We ran r²SCAN+rVV10 shifted to the HSE06 gap on Rb2TmYS4 (P2/m) (remark: 4f levels left out) and found that its threshold energy for direct absorption of 1 per micrometer is 3.93 eV, its calculated absorption onset relative to the band gap is 0.69 eV, its threshold energy for direct absorption of 10 per micrometer is 4.00 eV, its linear absorption coefficient (direct transitions, 589 nm) is 0.00 per μm and its theoretical maximum power conversion efficiency of a 0.5 μm thick solar cell from direct absorption is 0.1 %. When orthorhombic CuSiTa (Imma) is calculated with r²SCAN, the mean interband ε″ (800–2500 nm) is 37. We ran HSE06 + SOC on conduction electrons in monoclinic C₁₂H₈FeN₁₀ (C2/m) (remark: The electrons are so heavy that they may hop rather than move in bands, which the calculation assumes) and found that its thermoelectric power at 900 K and a carrier density of 1e+18 cm⁻³ is -767 uV/K, its thermoelectric power at 900 K and a carrier density of 1e+19 cm⁻³ is -568 uV/K, its thermoelectric power at 900 K and a carrier density of 1e+20 cm⁻³ is -370 uV/K and its thermoelectric power at 900 K and a carrier density of 1e+21 cm⁻³ is -166 uV/K. When monoclinic AsRh₂Sr₂ (C2/c) is calculated with r²SCAN, the mean interband ε″ (800–2500 nm) is 27. We ran r²SCAN on K2PtF6 (P-3m1) and found that its hydrostatic pressure coefficient of the energy gap is 2.9 meV/GPa, its calculated volume deformation potential of the band gap aV is -0.10 eV, its calculated volume deformation potential of the minimum direct band gap is -0.23 eV and its inverse volume compressibility is 33.0 GPa. We ran r²SCAN on monoclinic Ag₂AlLa₈ (C2/m) and found that its La 5d partial density of states at the Fermi level per eV per La atom is 0.99, its La 4f partial density of states at the Fermi level per eV per La atom is 0.11, its Ag 4d partial density of states at the Fermi level per eV per Ag atom is 0.065 and its Al 3p partial density of states at the Fermi level per eV per Al atom is 0.47. When tetragonal CMoTa (P4/nmm) is calculated with r²SCAN, the magnitude of the Mo quadrupole coupling constant is 2.57 MHz, the highest pure quadrupole resonance frequency of molybdenum is 0.772 MHz, the Vzz at the C nucleus is -0.68 ×10²¹ V/m² and the EFG asymmetry parameter η at the C site is 0.00. We ran r²SCAN on BaPt2Ga5 (Immm) and found that its Vzz at the Ba nucleus is 10.3 ×10²¹ V/m², its EFG asymmetry parameter η at the Ba site is 0.28, its magnitude of the Ba quadrupole coupling constant is 58.9 MHz and its highest pure quadrupole resonance frequency of barium is 29.9 MHz. We ran r²SCAN on Ti4C2S (Cmcm) and found that its imaginary part of the dielectric constant due to interband transitions at 0.5 eV is 64, its imaginary part of the dielectric constant due to interband transitions at 0.75 eV is 54, its imaginary part of the dielectric constant due to interband transitions at 1 eV is 38, its imaginary part of the dielectric constant due to interband transitions at 1.25 eV is 28, its imaginary part of the dielectric constant due to interband transitions at 1.5 eV is 22 and its imaginary part of the dielectric constant due to interband transitions at 2 eV is 17. When p-type carriers in half-Heusler BiPtSc is calculated with HSE06 + SOC, the peak relaxation-time-normalized power factor at room temperature is 3.7 ×10¹⁰ W/(m K² s), the peak relaxation-time-normalized power factor at 600 K is 10 ×10¹⁰ W/(m K² s) and the peak relaxation-time-normalized power factor at 900 K is 21 ×10¹⁰ W/(m K² s). When Na4MoO2N2 (P-1) is calculated with r²SCAN, the r²SCAN bandgap excluding SOC is 2.71 eV. When monoclinic BiCuO₈P₂ (P2₁/m) is calculated with HSE, the largest sphere-integrated Cu moment magnitude is 0.78 Bohr magnetons and the largest sphere-integrated O moment magnitude is 0.12 Bohr magnetons.